Simulation summary

Task: estimate the r²SCAN+U result for CoSO$_{4}$ in Pmn2$_{1}$, #31.
Answer: average Bader volume of Co 9.7 Å^3, average Bader volume of S 3.4 Å^3 and average Bader volume of O 13.0 Å^3

Q: What does r²SCAN+rVV10 give for AlSiSe in R-3m, #166?
A: The electron effective mass in the ab plane is 0.57 m_e and the m$_{e}$* along c is 0.69 m_e.

Q: What does r2SCAN give for the vanadium tungsten germanide V$_{2}$WGe$_{6}$ in C222, #21 (remark: metallic, and in good metals electrons carry most of the heat)?
A: The B/G is 1.27, the longitudinal wave speed c$_{L}$ is 5.85 km s⁻¹, the shear sound velocity is 3.62 km s⁻¹, the average sound speed v$_{avg}$ is 4.00 km s⁻¹, the θ$_{D}$ is 485 K and the amorphous limit of the lattice thermal conductivity is 1.2 W/mK.

Task: estimate the r²SCAN+rVV10 result for C$_{10}$H$_{12}$O$_{4}$ in P2$_{1}$/c, #14.
Answer: nearest-neighbour bond length d(C–H) 1.09 Å, nearest-neighbour bond length d(C–O) 1.20 Å and C–C nearest-neighbor distance 1.50 Å

Task: estimate the r2SCAN result for Sr$_{2}$NiPdB$_{2}$N$_{2}$ in Pccm, #49.
Answer: ΔE$_{f}$ -0.9 eV per atom

Q: What does r2SCAN give for ordered Sn$_{0.75}$Ge$_{0.25}$O$_{2}$ in Immm, #71 (300 K)?
A: The phonon frequency below which 50% of the heat is carried is 94 1/cm and the phonon frequency below which 90% of the heat is carried is 225 1/cm.

Q: What does r2SCAN give for TaMo2 in Cmcm?
A: The average DOS within approximately ±0.2 eV of the Fermi level is 0.431 states/eV per atom.

Task: estimate the r2SCAN result for the Cd-Zn-Sn compound Cd$_{3}$Zn$_{2}$Sn in P4/mmm, #123.
Answer: density 7.968 g/cm³, mean distance to the closest neighbouring atom 2.932 Å and average Cd-site bond length (first coordination sphere) 2.903 Å